crystal; space group; system; functional; remark; result
KAg3O2; Ibam, no. 72; -; r²SCAN; -; "formation energy relative to the convex hull 16 meV atom⁻¹; crystal binding energy relative to isolated atoms 3.03 eV atom⁻¹; D_calc 6.03 g/cm3"
cadmium telluride; -; diffusion of interstitial Hf, zinc-blende, +4 charge state; RPA+ on HSE06's orbitals; this method missed its lab check; energy barrier for migration in three dimensions 1.85 eV
zincospiroffite (Zn2Te3O8); -; point defect O_i; r2SCAN with HSE06 band edges; further charges may be stable; "transition level ε(0/2−) measured from the VBM 2.61 eV; transition level ε(0/2−) measured down from the CBM 2.14 eV"
Ba2ZnO3; C2/c, no. 15; point defect V_O, site 4e at 0 0.0 0.25; r2SCAN with HSE06 band edges; further charges may be stable; "no-phonon line energy for electron trapping by the defect in charge state +2 2.22 eV; reorganisation energy λ for electron capture by a centre of charge +2 1.01 eV; average vibrational quantum for electron capture by a centre of charge +2 40 meV; lower bound on the Huang–Rhys factor S for electron capture in charge state +2 25.2; classical energy barrier to non-radiative electron capture by the defect in charge state +2 0.36 eV; emission peak energy for radiative electron capture in charge state +2 1.21 eV"
SrLaPd2P2; P63/mmc, no. 194; -; r²SCAN; -; "d_NN(Pd–P) 2.43 angstrom; d_NN(La–P) 3.18 angstrom; d_NN(Sr–Pd) 3.26 angstrom"
LiBaPrO3; P21/m, no. 11; -; r²SCAN; -; ΔH_f -2.9 eV atom⁻¹
KHgBiF6; P-6, no. 174; -; DD-RSH-CAM; -; calculated energy band gap 7.0 eV
Mg3Zn8Sn; P3m1, no. 156; -; r²SCAN; -; "unscreened Drude ħω_p 5.53 eV; minimum principal-axis bare plasma energy ħω_p,min 5.35 eV; position of the lowest plasmon resonance 12.33 eV; −ε_1/ε_2 at 633 nm 1.2; absorptance averaged over the solar spectrum in the opaque limit 17 %; fraction of daylight transmitted by a 10-nm-thick film 10 %"